First-principles data

formula	symmetry	functional	remark	net moment [μB per formula unit]
Ni3PdPt2Fe2	Pmm2	r²SCAN	another spin order may be lower	10.20
Fe4LaCa3O12	Cm	r²SCAN	-	0.00